Computed values

DFT (PBEsol) run on In3Ga5As7Sb in Pm, monoclinic finished: average volume per atom = 25.5 Å3/atom
r2SCAN meta-GGA run on La4Ga6O15 in Ima2 finished: averaged La self-IFC = 181 N/m, averaged Ga self-IFC = 358 N/m, averaged O self-IFC = 206 N/m
r2SCAN meta-GGA run on Ba2Pd6CuP in R-3m, rhombohedral finished: computed band-gap energy = 0.00 eV
r2SCAN meta-GGA run on Sr2Au6Sn3 in P-62m finished: electric field gradient (EFG) Vzz at strontium nuclei = 1.09 ×10²¹ V/m², EFG asymmetry (Sr) = 0.00, Sr NQCC (absolute value) = 8.02 MHz, position of the highest-frequency peak in the strontium NQR spectrum = 1.34 MHz, electric field gradient (EFG) Vzz at tin nuclei = 2.81 ×10²¹ V/m², EFG asymmetry (Sn) = 0.92
r²SCAN+U and HSE06 run on BiCrTiO6 in P42nm, tetragonal finished: elastic stiffness constant C11 = 243 GPa, elastic stiffness constant C12 = 169 GPa, elastic stiffness constant C13 = 145 GPa, elastic stiffness constant C33 = 414 GPa, elastic stiffness constant C44 = 96.3 GPa, elastic stiffness constant C66 = 200 GPa
r²SCAN shifted to the HSE06 gap run on Rb2TiF8 in C2/m, monoclinic finished: refractive index extrapolated to infinite wavelength = 1.45, electronic dielectric constant = 2.09, real refractive index (589 nm) = 1.46, long-wavelength birefringence = 0.075, birefringence at 589 nm = 0.080, νd = 56
r2SCAN meta-GGA run on TaPd6Ga in P4/mmm, tetragonal finished: bare intraband plasma frequency ħω_p = 2.50 eV, lowest principal unscreened plasma frequency = 2.39 eV, solar-weighted absorptance of an optically thick sample = 39 %, T_lum (film thickness 10 nm) = 11 %, absorptive part ε2 of the interband dielectric function averaged from 800 to 2500 nm = 32
r²SCAN+U run on Mg3NiO4 in P4/mmm, tetragonal, (001) slab finished: surface energy σ = 1.05 J/m²
DFT (PBEsol) run on Hf3Fe8Ga in Cm, monoclinic, neutral Vac_Hf (next to 12 Fe, 3 Ga and 1 Hf), 36-atom cell finished: mean outward relaxation of the nearest neighbours around the defect = -0.062 Å, max. displacement of host atoms = 0.296 Å
r²SCAN+rVV10 run on Rb3NaU2Te6 in C2/m, monoclinic finished: magnetization M = 0.33 Bohr magnetons per atom
r²SCAN+rVV10 run on amorphous In73Si14W13 oxide (remark: a learned potential made the glass; this method failed its lab check; its conductivities tend to be low) finished: thermal conductivity (Allen-Feldman, 100 K) = 0.389 W/(m·K), thermal conductivity (Allen-Feldman, 150 K) = 0.501 W/(m·K), thermal conductivity (Allen-Feldman, 200 K) = 0.576 W/(m·K), thermal conductivity (Allen-Feldman, 250 K) = 0.627 W/(m·K), thermal conductivity (Allen-Feldman, 400 K) = 0.708 W/(m·K), thermal conductivity (Allen-Feldman, 500 K) = 0.733 W/(m·K)
r²SCAN+U shifted to the HSE06 gap run on BiFeIn2O6 in R3 finished: refractive index extrapolated to infinite wavelength = 2.29, electronic dielectric constant = 5.24, real refractive index (589 nm) = 2.43, long-wavelength birefringence = 0.059, birefringence at 589 nm = 0.051, νd = 9.6
r²SCAN with HSE06 band edges run on InTa(PO4)2(SO4) in Cc, monoclinic, Mg_In (remark: further charges may be stable) finished: zero-phonon line for electron capture in charge state 0 = 3.12 eV, lattice relaxation energy for electron capture by the 0 charge state = 1.34 eV, average phonon energy for electron capture in charge state 0 = 92 meV, lower limit of the Huang-Rhys parameter for electron capture at q = 0 = 14.5, classical barrier for electron capture by multiphonon emission at a center of charge 0 = 0.59 eV, PL band maximum ħω_max for radiative capture of a CBM electron in charge state 0 = 1.78 eV
r2SCAN meta-GGA run on Sr2Pd4Sn3As in P-4m2, tetragonal finished: shortest Pd–As bond length = 2.65 Å, shortest Pd–Sn bond length = 2.65 Å, shortest Sr–Sn bond length = 3.46 Å
r2SCAN meta-GGA run on Sr2SnS5 in P21212, orthorhombic finished: average electron effective mass = 0.46 m0
r2SCAN meta-GGA run on rock-salt ZrC in Fm-3m finished: Zr 4d PDOS at EF (states/eV/Zr atom) = 0.081, C 2p PDOS at EF (states/eV/C atom) = 0.17